At the HSE06 level, triclinic SiGeO$_4$ (P1) shows a unit cell volume of 246.1 Å³ and a number of atoms in the cell of 18.

At the LDA level, cubic VMoIr$_6$ (Fm$\bar{3}$m) shows a unit cell volume of 437.5 Å³ and a number of atoms in the cell of 32.

At the PBEsol level, tetragonal barium ferroniobate (I4/mmm) shows a unit cell volume of 262.1 Å³ and a number of atoms in the cell of 20.

At the r2SCAN level, cubic CrSbSe (P2$_1$3) shows a unit cell volume of 262.5 Å³, a number of formula units Z of 4 and a volume per atom of 21.87 Å³.

According to r2SCAN+rVV10, Mg3VN2Se2 (P21/c) has a unit cell volume (64 atoms) of 1025 Å³.

At the r2SCAN+rVV10 level, monoclinic Ta$_4$VC$_5$ (C2/m) shows a unit cell volume of 215.0 Å³ and a number of atoms in the cell of 20.

At the PBEsol level, cubic ThPb$_3$ (Pm$\bar{3}$m) shows a unit cell volume (4 atoms) of 113.2 Å³ and a volume per atom of 28.30 Å³.

At the r2SCAN level, RaBiO3 (R-3) shows a unit cell volume (hexagonal axes, 30 atoms) of 513.3 Å³ and a volume per atom of 17.11 Å³.

According to LDA, rhombohedral Na$_4$KH$_5$ (R$\bar{3}$m) has a unit cell volume (hexagonal axes) of 418.3 Å³, a number of formula units Z of 3 and a volume per atom of 13.94 Å³.

According to SevenNet-l3i5 (machine-learned potential), tetragonal MnPtNi$_2$ (P4/mmm) has a unit cell volume of 50.95 Å³ and a number of atoms in the cell of 4.

At the MACE-MPA-0 (machine-learned potential) level, monoclinic Mg$_2$Zn$_2$STe$_3$ (Cm) shows a unit cell volume of 469.9 Å³ and a number of formula units Z of 2.

According to PET-OMat-S+D3(BJ) (machine-learned potential), BiSbSe3 (R3m) has a unit cell volume (hexagonal axes, 15 atoms) of 410.7 Å³.

According to r2SCAN, tetragonal Sr$_4$SnO$_5$ (I4/mmm) has a unit cell volume (Z = 2) of 378.2 Å³.

According to r2SCAN+D4, orthorhombic PClF$_2$ (Pnma) has a unit cell volume (16 atoms) of 334.2 Å³ and a volume per atom of 20.89 Å³.

At the r2SCAN level, orthorhombic Cs$_2$MgBr$_4$ (Pnma) shows a unit cell volume (28 atoms) of 1130 Å³.

According to HSE06, monoclinic Ca$_2$Cu$_2$Cr$_2$TeS$_5$ (Pm) has a unit cell volume of 234.0 Å³ and a number of formula units Z of 1.